Rb2CaCd2O4 (No. 12) was studied in DFT (r2SCAN), where its vib. entropy (50 K) equals 34.2 J/(mol K), its vib. entropy (100 K) equals 97.2 J/(mol K), its vib. entropy (200 K) equals 200.7 J/(mol K), its vib. entropy (298 K) equals 276.3 J/(mol K), its vib. entropy (600 K) equals 423.9 J/(mol K) and its vib. entropy (1000 K) equals 535.5 J/(mol K).

AgCoInF6 (No. 163) was studied in r²SCAN+U, where its vib. entropy (50 K) equals 35.1 J/(mol K), its vib. entropy (100 K) equals 90.0 J/(mol K), its vib. entropy (200 K) equals 187.2 J/(mol K), its vib. entropy (298 K) equals 261.0 J/(mol K), its vib. entropy (600 K) equals 406.8 J/(mol K) and its vib. entropy (1000 K) equals 518.4 J/(mol K).

Li2ZrTeO6 (R3) was studied in DFT (r2SCAN), where its vib. entropy (50 K) equals 6 J/(mol K), its vib. entropy (100 K) equals 31 J/(mol K), its vib. entropy (200 K) equals 101 J/(mol K), its vib. entropy (298 K) equals 166 J/(mol K), its vib. entropy (600 K) equals 313 J/(mol K) and its vib. entropy (1000 K) equals 433 J/(mol K).

Within DFT (r2SCAN), SrLaMgTaO6 (No. 7) is found to have a vib. entropy (50 K) of 16 J/(mol K), a vib. entropy (100 K) of 58 J/(mol K), a vib. entropy (200 K) of 144 J/(mol K), a vib. entropy (298 K) of 217 J/(mol K), a vib. entropy (600 K) of 370 J/(mol K) and a vib. entropy (1000 K) of 492 J/(mol K).

MgGeTeO6 (No. 163) was studied in DFT (r2SCAN), where its vib. entropy (50 K) equals 5.4 J/(mol K), its vib. entropy (100 K) equals 24.3 J/(mol K), its vib. entropy (200 K) equals 80.1 J/(mol K), its vib. entropy (298 K) equals 134.1 J/(mol K), its vib. entropy (600 K) equals 261.9 J/(mol K) and its vib. entropy (1000 K) equals 369.9 J/(mol K).

Ag2GaAlSe4 (No. 82) was studied in r²SCAN+rVV10, where its vib. entropy (50 K) equals 60.8 J/(mol K), its vib. entropy (100 K) equals 134.4 J/(mol K), its vib. entropy (200 K) equals 242.4 J/(mol K), its vib. entropy (298 K) equals 314.4 J/(mol K), its vib. entropy (600 K) equals 449.6 J/(mol K) and its vib. entropy (1000 K) equals 550.4 J/(mol K).

Cs6K3GaSb4 (No. 194) was studied in r²SCAN+rVV10, where its vib. entropy (50 K) equals 190 J/(mol K), its vib. entropy (100 K) equals 385 J/(mol K), its vib. entropy (200 K) equals 612 J/(mol K), its vib. entropy (298 K) equals 748 J/(mol K), its vib. entropy (600 K) equals 990 J/(mol K) and its vib. entropy (1000 K) equals 1168 J/(mol K).

LiSmGe (No. 189) was studied in DFT (r2SCAN), where its vib. entropy (50 K) equals 10.8 J/(mol K), its vib. entropy (100 K) equals 33.3 J/(mol K), its vib. entropy (200 K) equals 70.8 J/(mol K), its vib. entropy (298 K) equals 96.9 J/(mol K), its vib. entropy (600 K) equals 146.7 J/(mol K) and its vib. entropy (1000 K) equals 184.5 J/(mol K).

Within DFT (r2SCAN), PaPt5 (No. 216) is found to have a vib. entropy (50 K) of 55.8 J/(mol K), a vib. entropy (100 K) of 126.0 J/(mol K), a vib. entropy (200 K) of 217.2 J/(mol K), a vib. entropy (298 K) of 274.2 J/(mol K), a vib. entropy (600 K) of 377.4 J/(mol K) and a vib. entropy (1000 K) of 453.6 J/(mol K).

Within r²SCAN+rVV10, KLiThSe3 (No. 63) is found to have a vib. entropy (50 K) of 34.2 J/(mol K), a vib. entropy (100 K) of 91.2 J/(mol K), a vib. entropy (200 K) of 173.4 J/(mol K), a vib. entropy (298 K) of 227.4 J/(mol K), a vib. entropy (600 K) of 328.8 J/(mol K) and a vib. entropy (1000 K) of 404.4 J/(mol K).

Sr4N2Se (No. 63) was studied in DFT (r2SCAN), where its vib. entropy (50 K) equals 30.1 J/(mol K), its vib. entropy (100 K) equals 88.9 J/(mol K), its vib. entropy (200 K) equals 180.6 J/(mol K), its vib. entropy (298 K) equals 243.6 J/(mol K), its vib. entropy (600 K) equals 361.2 J/(mol K) and its vib. entropy (1000 K) equals 449.4 J/(mol K).

BaZn2As2 (No. 164) was studied in DFT (r2SCAN), where its vib. entropy (50 K) equals 25.5 J/(mol K), its vib. entropy (100 K) equals 76.0 J/(mol K), its vib. entropy (200 K) equals 149.5 J/(mol K), its vib. entropy (298 K) equals 197.0 J/(mol K), its vib. entropy (600 K) equals 282.5 J/(mol K) and its vib. entropy (1000 K) equals 346.0 J/(mol K).

Within DFT (r2SCAN), SrVHTeO6 (No. 14) is found to have a vib. entropy (50 K) of 20 J/(mol K), a vib. entropy (100 K) of 65 J/(mol K), a vib. entropy (200 K) of 146 J/(mol K), a vib. entropy (298 K) of 211 J/(mol K), a vib. entropy (600 K) of 350 J/(mol K) and a vib. entropy (1000 K) of 466 J/(mol K).

Within DFT (r2SCAN), Mg5Pt10Si16 (No. 216) is found to have a vib. entropy (50 K) of 78 J/(mol K), a vib. entropy (100 K) of 260 J/(mol K), a vib. entropy (200 K) of 604 J/(mol K), a vib. entropy (298 K) of 862 J/(mol K), a vib. entropy (600 K) of 1367 J/(mol K) and a vib. entropy (1000 K) of 1755 J/(mol K).

Within DFT (r2SCAN), TiW7 (Im-3m) is found to have a vib. entropy (50 K) of 15.2 J/(mol K), a vib. entropy (100 K) of 72.0 J/(mol K), a vib. entropy (200 K) of 176.0 J/(mol K), a vib. entropy (298 K) of 248.0 J/(mol K), a vib. entropy (600 K) of 383.2 J/(mol K) and a vib. entropy (1000 K) of 484.0 J/(mol K).

Within DFT (r2SCAN), Na2BaMg(PO4)2 (No. 147) is found to have a vib. entropy (50 K) of 20 J/(mol K), a vib. entropy (100 K) of 76 J/(mol K), a vib. entropy (200 K) of 186 J/(mol K), a vib. entropy (298 K) of 276 J/(mol K), a vib. entropy (600 K) of 472 J/(mol K) and a vib. entropy (1000 K) of 637 J/(mol K).

Within DFT (r2SCAN), Ag2GeO3 (silver metagermanate) (No. 19) is found to have a vib. entropy (50 K) of 25.2 J/(mol K), a vib. entropy (100 K) of 63.6 J/(mol K), a vib. entropy (200 K) of 123.6 J/(mol K), a vib. entropy (298 K) of 168.6 J/(mol K), a vib. entropy (600 K) of 261.0 J/(mol K) and a vib. entropy (1000 K) of 334.2 J/(mol K).

delafossite PdCrO2 was studied in r²SCAN+U, where its vib. entropy (50 K) equals 4.4 J/(mol K), its vib. entropy (100 K) equals 17.2 J/(mol K), its vib. entropy (200 K) equals 46.0 J/(mol K), its vib. entropy (298 K) equals 72.0 J/(mol K), its vib. entropy (600 K) equals 130.4 J/(mol K) and its vib. entropy (1000 K) equals 178.8 J/(mol K).

Within r²SCAN+U, Y3Al3Cr2O12 (No. 230) is found to have a vib. entropy (50 K) of 8 J/(mol K), a vib. entropy (100 K) of 52 J/(mol K), a vib. entropy (200 K) of 178 J/(mol K), a vib. entropy (298 K) of 302 J/(mol K), a vib. entropy (600 K) of 588 J/(mol K) and a vib. entropy (1000 K) of 828 J/(mol K).

Within DFT (r2SCAN), VCo3 (No. 221) is found to have a vib. entropy (50 K) of 4.4 J/(mol K), a vib. entropy (100 K) of 25.6 J/(mol K), a vib. entropy (200 K) of 73.6 J/(mol K), a vib. entropy (298 K) of 108.4 J/(mol K), a vib. entropy (600 K) of 175.2 J/(mol K) and a vib. entropy (1000 K) of 225.6 J/(mol K).

MgCoSnO4 (No. 74) was studied in r²SCAN+U, where its vib. entropy (50 K) equals 5.6 J/(mol K), its vib. entropy (100 K) equals 24.5 J/(mol K), its vib. entropy (200 K) equals 74.9 J/(mol K), its vib. entropy (298 K) equals 122.5 J/(mol K), its vib. entropy (600 K) equals 227.5 J/(mol K) and its vib. entropy (1000 K) equals 312.2 J/(mol K).

Within DFT (r2SCAN), wurtzite-stannite Cu2ZnGeS4 (Pmn21) is found to have a vib. entropy (50 K) of 24.8 J/(mol K), a vib. entropy (100 K) of 76.8 J/(mol K), a vib. entropy (200 K) of 169.6 J/(mol K), a vib. entropy (298 K) of 237.6 J/(mol K), a vib. entropy (600 K) of 369.6 J/(mol K) and a vib. entropy (1000 K) of 469.6 J/(mol K).

Within DFT (r2SCAN), MgAl10O16 (No. 160) is found to have a vib. entropy (50 K) of 3 J/(mol K), a vib. entropy (100 K) of 32 J/(mol K), a vib. entropy (200 K) of 154 J/(mol K), a vib. entropy (298 K) of 297 J/(mol K), a vib. entropy (600 K) of 664 J/(mol K) and a vib. entropy (1000 K) of 980 J/(mol K).

Ba4OBr6 (P63mc) was studied in r²SCAN+rVV10, where its vib. entropy (50 K) equals 98 J/(mol K), its vib. entropy (100 K) equals 229 J/(mol K), its vib. entropy (200 K) equals 397 J/(mol K), its vib. entropy (298 K) equals 502 J/(mol K), its vib. entropy (600 K) equals 690 J/(mol K) and its vib. entropy (1000 K) equals 829 J/(mol K).